Q: What does HSE06 with spin-orbit coupling where it matters, averaged at 300 K, over all directions give for chalcopyrite magnesium germanium diarsenide?
A: The direction-averaged hole mass from HSE06 is 0.34 m0.

Task: estimate the r2SCAN result for Ga1 Ir2 Sc2 (space group Immm).
Answer: EFG Vzz (Sc) -3.70 ×10²¹ V/m², ηQ(Sc) 0.01, magnitude of CQ(Sc) 19.7 MHz, highest-frequency Sc NQR line 4.22 MHz, EFG Vzz (Ga) 16.4 ×10²¹ V/m² and ηQ(Ga) 0.60

Q: What does r²SCAN with HSE06 band edges give for a Pt antisite on the Mg site in Mg2 O8 Pt3 (space group C2/m)?
A: The E(+2/+1) - E_VBM is 0.19 eV, the E_CBM - E(+2/+1) is 2.85 eV, the E(+1/0) - E_VBM is 1.30 eV, the E_CBM - E(+1/0) is 1.74 eV, the E(0/−2) - E_VBM is 2.37 eV and the E_CBM - E(0/−2) is 0.67 eV.

Q: What does r²SCAN+rVV10 give for Nb2 Rh1 S6 (space group C2/m)?
A: The unscreened Drude ħω_p is 2.38 eV, the minimum unscreened plasma energy over polarizations is 0.37 eV, the lowest volume plasmon energy Ep is 8.34 eV, the percentage of solar radiation absorbed by an opaque slab is 64 %, the luminous transmittance of a 10 nm thick film is 41 % and the width of the hyperbolic region is 0.22 eV.

Task: estimate the HSE06+D3 result for Br1 I1 In2 Te2 (space group Cm).
Answer: lowest zone-center optical phonon frequency (negative if imaginary) 21.66 cm^-1

Task: estimate the r²SCAN+rVV10 result for Cs3Ru2As3 (space group P21/m).
Answer: EFG Vzz (Ru) -8.98 ×10²¹ V/m², ηQ(Ru) 0.50, magnitude of CQ(Ru) 99.9 MHz and highest-frequency Ru NQR line 28.7 MHz

Q: What does SevenNet-0 (machine-learned potential) give for Ni3 Pt5 (space group R-3m)?
A: The B0 is 248 GPa.

Task: estimate the r²SCAN+rVV10 result for Hg1 O6 Pb1 Ti2 (space group P4_2/nmc).
Answer: net magnetization 0.00 Bohr magnetons per atom

Q: What does r²SCAN+rVV10 give for the Cl1 H2 O2 Tm1 (001) surface (space group P2_1/m) (terminated by Cl over H)?
A: The perpendicular relaxation of the outermost chlorine atoms away from the slab's central plane is -0.06 Å.

Q: What does Meep, on r²SCAN+rVV10 give for Be1 Li2 Sn1 Te4 (space group I-4) (gap: own, wavelength: 248, period: 100, width: 30, height: 150)?
A: The wire-grid polarisation extinction ratio for 248 nm light is 43.7 dB and the pass-axis transmittance of the wire grid at 248 nm is 42 %.

Task: estimate the r²SCAN+U result for F5 Fr2 Mo1 O1 (space group I4mm).
Answer: spontaneous magnetization 0.057 T

Task: estimate the HSE06 result for a neutral Cu interstitial in LaZnF5 (space group C2/c) (28-atom cell).
Answer: computed largest gap near EF 1.752 eV, computed gap between the highest occupied and lowest unoccupied levels 1.652 eV, total spin magnetic moment of the cell 1 μ_B and highest spin moment of any atom 0.218 μ_B

Task: estimate the r²SCAN+rVV10 result for defect chalcopyrite magnesium gallium selenide.
Answer: specific heat capacity at constant volume cV (T = 298 K) 0.340 kJ/(kg K)

Task: estimate the r²SCAN with HSE06 band edges result for Nb substituting for Ti in O9 P2 Ti2 (space group P-1) (on the 2i (0.28, 0.77, 0.15) site) (remark: further charges may be stable).
Answer: free-to-bound emission linewidth at 300 K (hole capture in charge state 0) 0.63 eV

Task: estimate the HSE06 result for the (001) face of MnCO3 (manganous carbonate) (space group P2/c) (d_slab = 11.6 Å) (remark: not the ground state).
Answer: surface ionization energy 6.81 eV

Q: What does r2SCAN give for Cd3 F12 Li1 Rb4 (space group Im-3m)?
A: The PDOS(EF) of cadmium 4d orbitals per eV per atom of Cd is 0.39 and the PDOS(EF) of fluorine 2p orbitals per eV per atom of F is 0.36.

Q: What does r2SCAN give for Br3 La5 O10 Se2 (space group C2/m)?
A: The ΔE_hull is 0.0 meV/atom, the atomisation energy per atom is 5.61 eV per atom and the D_calc is 5.44 g/cc.

Task: estimate the r²SCAN+rVV10 result for As2 Ca1 K2 Zn1 (space group Ibam).
Answer: nearest-neighbour bond length d(Zn–As) 2.63 Å, nearest-neighbour bond length d(Ca–As) 2.88 Å and nearest-neighbour bond length d(K–As) 3.23 Å

Q: What does PET-MAD-S 1.6 (machine-learned potential) give for Ga1 O3 Sc1 (space group R3c)?
A: The lattice thermal conductivity (κxx + κyy + κzz)/3 at 300 K is 9.285 W/m-K, the κph(300 K) perpendicular to the c axis is 9.185 W/m-K, the c-axis κ_lat at 300 K is 9.486 W/m-K and the average lattice thermal conductivity of the isotopically pure crystal at 300 K is 9.319 W/m-K.

Task: estimate the r2SCAN result for PbGeSbO6 (space group P-31c).
Answer: nearest-neighbour bond length d(Ge–O) 1.90 Å, nearest-neighbour bond length d(Sb–O) 1.98 Å and nearest-neighbour bond length d(Pb–O) 2.38 Å

Task: estimate the r2SCAN result for EuY3 (space group Imm2).
Answer: PDOS(EF) of europium 5d orbitals per eV per atom of Eu 0.41, PDOS(EF) of europium 4f orbitals per eV per atom of Eu 0.38 and PDOS(EF) of yttrium 4d orbitals per eV per atom of Y 0.53

Q: What does LDA give for Ga2ScAsS3 (space group Cm) (remark: doubtful)?
A: The directional harmonic mean hole mass ⟨1/mh*⟩⁻¹ is 0.887 m0.

Q: What does PBEsol give for Al1 Hg2 Rb1 Te4 (space group I222)?
A: The effective mass of electrons is 0.21 m0.

Q: What does CAM-B3LYP give for bismuthinite (Bi2S3) (space group Pnma) (+1.5% biaxial strain in the (100) plane)?
A: The computed Eg^dir is 4.604 eV.
As measured, Bi2S3 (Pnma) has a smallest direct gap of 1.7 eV (electrodeposited film).

Task: estimate the r2SCAN result for the Ga5 La3 O14 Ta1 (10-11) surface (space group P321) (terminated by Ga over 2 O and, on the other side, terminated by 2 O over La).
Answer: average surface energy of the two slab faces 0.78 J m-2 and average isotropic surface stress (positive = tensile) 0.9 N/m

Task: estimate the r²SCAN+rVV10 result for F-43m CdS(110) on P21/m HfS3(001).
Answer: ideal work of separation (W_sep) 0.23 J m-2, closest atomic contact across the interface 3.27 Å and interface dipole potential step ΔV 0.31 eV

Task: estimate the r2SCAN result for SrAg4Sn (space group F-43m).
Answer: ΔE_hull 54 meV/atom, atomisation energy per atom 2.99 eV per atom, D_calc 8.22 g/cc and heat of formation with spin-orbit effects included -0.234 eV per atom

Task: estimate the r²SCAN+D3(BJ) result for H1 S2 V1 (space group R3m).
Answer: ΔHf -0.77 eV per atom

Q: What does r²SCAN+rVV10 give for C10H10FNO3S (space group P-1)?
A: The volume per atom is 9.8 A^3/atom.

Q: What does PET-OMat-S (machine-learned potential) give for Cu1 Mg1 Pd2 (space group Fm-3m)?
A: The lowest zone-center optical phonon frequency (negative if imaginary) is 134.5 cm^-1.

Q: What does r2SCAN give for In2 S8 Zn5 (space group I-4m2) (for T = 600 K)?
A: The lattice thermal conductivity along the a axis is 4.3 W/m-K, the LTC along the b-axis is 4.3 W/m-K and the κL,c is 4.7 W/m-K.

Q: What does r2SCAN give for B4 Dy1 W1 (space group Pbam)?
A: The effective electron mass in the c direction is 0.38 m0, the electron m* (∥ a) is 0.49 m0 and the effective mass of electrons along the crystallographic b axis is 0.77 m0.